r²SCAN+rVV10 gives P2S7 [P21/c] a bulk over shear modulus of 1.80, a longitudinal sound speed of 3.17 km/s, a transverse sound speed of 1.79 km/s, a mean sound speed of 1.99 km/s, a Debye temperature of 204 K and a minimum lattice thermal conductivity of 0.44 W/(m K).

DFT (r2SCAN) predicts that CuKO [I4/mmm] has a rms displacement at 298 K (K, c) of 0.126 Å, a rms displacement at 298 K (K, perpendicular to c) of 0.133 Å, a rms displacement at 298 K (Cu, c) of 0.128 Å, a rms displacement at 298 K (Cu, perpendicular to c) of 0.112 Å, a rms displacement at 298 K (O, c) of 0.142 Å and a rms displacement at 298 K (O, perpendicular to c) of 0.113 Å.

DFT (r2SCAN) gives Ti2S3 [R-3c] an elastic constant (C11) of 164 GPa, an elastic constant (C12) of 52.5 GPa, an elastic constant (C13) of 77.4 GPa, an elastic constant (C33) of 186 GPa, an elastic constant (C44) of 77.2 GPa and an elastic constant (C14) of -8.1 GPa.

DFT-LDA predicts that PdCuIn2 [P-6m2] has a calculated band gap of 0.00 eV.

DFT (r2SCAN) predicts that Al11HgMg17 [Cm] has a volume of 19.8 Å³ per atom.

hybrid DFT (HSE06) predicts that Cs2O16Se3U2 [P-421m] has a calculated least direct gap of 4.54 eV, a calculated band gap with spin-orbit coupling of 4.32 eV and a calculated least direct gap with spin-orbit coupling of 4.32 eV.

DFT (r2SCAN) gives YVPd6 [P4/mmm] a formation energy of -0.57 eV per atom.

r²SCAN+U gives NiPtHfO6 [P42nm] a nearest neighbours (Pt–O) of 1.92 Å, a nearest neighbours (Ni–O) of 1.99 Å and a nearest neighbours (Hf–O) of 2.05 Å.

r²SCAN+rVV10 predicts that Fm-3m YB12(110) on Fd-3m La2Hf2O7(110) has a shortest distance across of 1.44 Å and an interface dipole of 2.67 eV.

DFT (r2SCAN) predicts that AlAsN2Ti4 [P-6m2] has a calculated band gap of 0.00 eV.

DFT (r2SCAN) predicts that O12Sb5Y3 [I-43m] has a shear modulus of 47.2 GPa, a Young's modulus of 116 GPa, a Poisson ratio of 0.23, a density of 5.65 g/cm³, a hydrostatic bulk modulus of 71.8 GPa and a universal anisotropy index of 0.11.

DFT (r2SCAN) predicts that Os17Re12 [I-43m] has a bulk modulus of 355 GPa.